Calculated properties

r2SCAN+D3(BJ) gives monoclinic Ga8SeS7 (Cm) a unit cell volume (32 atoms) of 698.3 Å³ and a volume per atom of 21.82 Å³.
MACE-MPA-0 (machine-learned potential) gives monoclinic Ni2AlP (P2_1/c) a unit cell volume of 200.4 Å³ and a number of atoms in the cell of 16.
r2SCAN+rVV10 gives hexagonal Ba2PdCuBi2 (P-6m2) a unit cell volume (Z = 1) of 185.0 Å³.
PBEsol gives hexagonal Ag3Cu3Sn2 (P-6m2) a unit cell volume of 129.2 Å³ and a number of atoms in the cell of 8.
r2SCAN gives BaSnHgO2Cl2 (Cm) a unit cell volume (Z = 2) of 324.2 Å³.
r2SCAN+rVV10 gives C6H15CdN9O3 (Cc) a unit cell volume of 1197 Å³ and a number of atoms in the cell of 136.
r2SCAN predicts that orthorhombic BaB2O4 (Pbcn) has a unit cell volume of 394.8 Å³ and a number of atoms in the cell of 28.
PET-MAD-S 1.6 (machine-learned potential) gives rhombohedral Sr2Pt3Zn (R-3m) a unit cell volume (hexagonal axes, 18 atoms) of 358.8 Å³.
PBE predicts that triclinic PbV2P4O14 (P-1) has a unit cell volume (Z = 1) of 270.9 Å³.
optB88-vdW gives TaCrN2 (P4/mmm) a unit cell volume (Z = 1) of 40.00 Å³.
rev-vdW-DF2 predicts that rhombohedral B3N2P (R32) has a unit cell volume (hexagonal axes, Z = 6) of 449.9 Å³.
r2SCAN predicts that hexagonal LiRh6BeP3 (P-6m2) has a unit cell volume (11 atoms) of 145.2 Å³.
PET-OMAD-S (machine-learned potential) predicts that rutile VO2 has a unit cell volume (6 atoms) of 57.01 Å³.
r2SCAN gives rutile NbO2 a unit cell volume of 70.62 Å³ and a number of atoms in the cell of 6.
PET-OMAD-S (machine-learned potential) predicts that Ti2GaC MAX phase has a unit cell volume (Z = 2) of 106.7 Å³.
r2SCAN+rVV10 gives orthorhombic Cu2SiS3 (Imm2) a unit cell volume of 206.9 Å³, a number of formula units Z of 2 and a volume per atom of 17.24 Å³.